Computed values

La6Te4SO (C2/m)
functional: PBEsol
longitudinal speed of sound in a polycrystal: 4.080 km/s
transverse speed of sound in a polycrystal: 2.180 km/s
elastic Debye temperature: 238.6 K

Mg3S2SeTeZn (#6)
functional: PBEsol
longitudinal speed of sound in a polycrystal: 4.659 km/s
transverse speed of sound in a polycrystal: 2.208 km/s
elastic Debye temperature: 253.5 K

Al3Ga3N2P3As (Cm)
functional: PET-OMat-S+D3(BJ) (machine-learned potential)
longitudinal speed of sound in a polycrystal: 6.603 km/s
transverse speed of sound in a polycrystal: 3.742 km/s
elastic Debye temperature: 482.1 K